Computed values

compound & space group & experiment & theory & average linear CTE at 300 K [10⁻⁶/K] & Grüneisen γ(300 K) & constant-pressure heat capacity at 300 K [J/(mol K)] & third-law entropy at 298.15 K [J/(mol K)] \\
\hline
reidite (zirconium(IV) silicate) (ZrSiO4) & - & ZrSiO4 (zircon, I41/amd): linear thermal expansion coefficient = 4.5 10⁻⁶/K (298 to 1273 K, mean), Grüneisen parameter = 0.89 (from thermal expansion, bulk modulus and specific heat, from elastic constants), heat capacity = 101 J/(mol K) (293 to 323 K), standard entropy = 84 J/(mol K) (298 K) & PET-OMAD-S (machine-learned potential) & 4.638 & 1.135 & 100.98 & 80.40 \\
cubic zirconium(III) nitride (ZrN) & - & linear thermal expansion coefficient = 7.2 10⁻⁶/K (B1 (NaCl)), heat capacity = 40.22 J/(mol K) (296.7 K, corrected for impurities), standard entropy = 38.89 J/(mol K) (298 K) & PBEsol & 6.071 & 1.773 & 39.90 & 37.30 \\
zinc-blende indium monoantimonide (InSb) & No. 216 & linear thermal expansion coefficient = 4.9 10⁻⁶/K (293 to 333 K), Grüneisen parameter = 0.56 (high-temperature value, thermal expansion), heat capacity = 12.3 cal/(mol K) (298 K, calorimetry), standard entropy = 86.2 J/(mol K) (298.15 K) & PBEsol & 5.148 & 0.571 & 48.50 & 88.80 \\
monoclinic Ga$_{4}$As$_{3}$P & No. 8 & - & PBEsol & 5.213 & 0.657 & 183.92 & 253.12 \\
YVO4 & I41/amd & linear thermal expansion coefficient = 7.3 10⁻⁶/K, heat capacity = 115 J/(mol K) (zircon, 298 K) & r²SCAN & 3.833 & 0.691 & 110.76 & 113.04 \\
rhombohedral V$_{2}$MoN$_{3}$ & No. 155 & - & PBEsol & 4.689 & 1.591 & 104.88 & 73.26 \\
cubic distrontium germanide (Sr2Ge) & No. 225 & - & PET-OMAD-S (machine-learned potential) & 19.67 & 1.381 & 75.21 & 138.81 \\
blue gold (AuIn$_{2}$) & - & - & r²SCAN & 19.52 & 2.255 & 77.07 & 140.76 \\